Calculated properties

r²SCAN run on Ca2Pt4Al3Si (P-4m2), Sn substituting for Al (5-fold site), 1 in 12 finished: density of states within about 0.4 eV of the Fermi level = 0.451 states/eV per atom
WC run on Ge3 La4 S2 Sn1 Y4 (Amm2) finished: density of states within about 0.4 eV of the Fermi level = 0.705 states/eV per atom
HSE06 run on Ba1 Co1 Cu1 Ir1 (Cm) finished: density of states within about 0.4 eV of the Fermi level = 0.413 states/eV per atom, spin polarisation near the Fermi level = -14.25 %, largest spin moment on one atom = 2.289 μB
GGA-PBEsol run on Al4 Ni1 Rh5 (P4/mmm), neutral aluminum vacancy (V_{Al}) (8-fold site), 40-atom simulation cell finished: density of states within about 0.4 eV of the Fermi level = 0.603 states/eV per atom, spin polarisation near the Fermi level = -34.85 %, largest spin moment on one atom = 0.886 μB
r²SCAN run on Bi1 In1 Sn1 (Fddd) finished: density of states within about 0.4 eV of the Fermi level = 0.486 states/eV per atom
vdW-DF3-opt2 run on ordered PtAl0.75Ga0.25 (Im-3m) finished: density of states within about 0.4 eV of the Fermi level = 0.360 states/eV per atom, highest zone-centre vibration of the computed cell = 268.6 cm⁻¹
r²SCAN run on LaPdNi3B (P6/mmm), neutral La vacancy (18-fold site), 36-atom cell finished: density of states within about 0.4 eV of the Fermi level = 0.376 states/eV per atom
LDA run on Nb1 S7 Te1 W3 (P3m1) finished: density of states within about 0.4 eV of the Fermi level = 0.219 states/eV per atom
BEEF-vdW run on Ag5 Mg1 Sc4 (P4/mmm), substitutional hafnium on the scandium site (Hf_{Sc}) (site 2 of 2), 1-in-16 replacement finished: density of states within about 0.4 eV of the Fermi level = 0.950 states/eV per atom
vdW-DF2 run on Mo4 Nb3 Ti1 (Pmmm), substitutional hafnium on the niobium site (Hf_{Nb}) (site 1 of 2), 8.33% Hf-doped finished: density of states within about 0.4 eV of the Fermi level = 1.135 states/eV per atom
WC run on Cd1 Hg3 Mg2 Sc6 (Cmmm), in the Mg2CdSc6Zn3 lattice finished: density of states within about 0.4 eV of the Fermi level = 0.995 states/eV per atom
OFR2 run on As4 Ca2 Ni1 Pd3 (P-4m2) finished: density of states within about 0.4 eV of the Fermi level = 0.517 states/eV per atom
r²SCAN run on ordered GeAs0.25P0.75 (I4mm) finished: density of states within about 0.4 eV of the Fermi level = 0.209 states/eV per atom, highest zone-centre vibration of the computed cell = 334.2 cm⁻¹, energy of mixing from GeP and GeAs in the I4mm structure = 10.7 meV/atom
HSE06 run on As3 Co3 Ni1 S5 (R3) finished: density of states within about 0.4 eV of the Fermi level = 0.447 states/eV per atom
GGA-PBEsol run on Ba1 Ca1 Cu1 Pt3 (R3m) finished: density of states within about 0.4 eV of the Fermi level = 0.464 states/eV per atom, shear modulus (Hill average) = 44.88 GPa, Young's modulus (Hill average) = 119.3 GPa, energy of mixing from Ca2Pt3Cu and Ba2Pt3Cu in the R-3m structure = 36.49 meV/atom, Poisson's ratio (Hill average) = 0.329, longitudinal speed of sound in a polycrystal = 3.817 km/s
optB88-vdW run on Ca2 Cu1 Rh3 Sb4 (C222), substitutional hafnium on the calcium site (Hf_{Ca}), 1-in-6 replacement finished: density of states within about 0.4 eV of the Fermi level = 0.534 states/eV per atom
GGA-PBEsol run on ordered Sr0.375Ca0.625 (Cmmm), substitutional lanthanum on the calcium site (La_{Ca}) (site 2 of 3), 1-in-20 replacement finished: density of states within about 0.4 eV of the Fermi level = 1.353 states/eV per atom
r2SCAN+SOC run on Ca2 Ge3 Pd4 Si1 (C222) finished: density of states within about 0.4 eV of the Fermi level = 0.430 states/eV per atom
LAK run on Mo1 N1 Ti1 (P4/nmm), neutral nitrogen vacancy (V_{N}), 24-atom simulation cell finished: density of states within about 0.4 eV of the Fermi level = 0.475 states/eV per atom
GGA-PBEsol run on S2 Sc4 Se1 (R-3m), neutral scandium vacancy (V_{Sc}) (3-fold site), 28-atom simulation cell finished: density of states within about 0.4 eV of the Fermi level = 0.649 states/eV per atom
LDA run on Zr8Sn3Ge (P422) finished: density of states within about 0.4 eV of the Fermi level = 0.635 states/eV per atom
r²SCAN run on C6 Ge2 Si5 Sn3 (P3m1), (0001) in-plane biaxial strain of +0.8% finished: density of states within about 0.4 eV of the Fermi level = 0.107 states/eV per atom
r²SCAN run on Cu6 Mo1 O8 (Pm-3), uniaxial [110] strain of -1.2% finished: density of states within about 0.4 eV of the Fermi level = 0.733 states/eV per atom, energy relative to the unstrained cell = 0.114 meV/atom, uniaxial stress, positive in tension = -0.344 GPa
HISS run on Zr2VC3 (P4/mmm), on the lattice of Ta2VC3 finished: density of states within about 0.4 eV of the Fermi level = 0.234 states/eV per atom
rev-vdW-DF2 run on ordered Ti0.8Zr0.2Te2 (P-3m1) finished: density of states within about 0.4 eV of the Fermi level = 0.521 states/eV per atom
GGA-PBEsol run on Ir2 La1 Ta2 (Fmmm) finished: density of states within about 0.4 eV of the Fermi level = 0.613 states/eV per atom
mBEEF run on δ-AuSn (P63/mmc) finished: density of states within about 0.4 eV of the Fermi level = 0.297 states/eV per atom
r²SCAN run on Al2 In2 N1 Sb3 (Pmm2) finished: density of states within about 0.4 eV of the Fermi level = 0.151 states/eV per atom
HSE06 run on Au10 Bi1 Zn2 (P-1), substitutional gallium on the zinc site (Ga_{Zn}) (site 1 of 2), 1-in-4 replacement finished: density of states within about 0.4 eV of the Fermi level = 0.271 states/eV per atom
r2SCAN+SOC run on Al1 Lu1 Pt1 (Pnma) finished: density of states within about 0.4 eV of the Fermi level = 0.431 states/eV per atom
r²SCAN run on Hf1 Nb1 O4 (I41md) finished: density of states within about 0.4 eV of the Fermi level = 0.508 states/eV per atom
GGA-PBEsol run on C2 Ge10 Si1 Sn3 (Cm), uniaxial [010] strain of +3.6% finished: density of states within about 0.4 eV of the Fermi level = 0.217 states/eV per atom, energy relative to the unstrained cell = 7.599 meV/atom, uniaxial stress, positive in tension = 3.124 GPa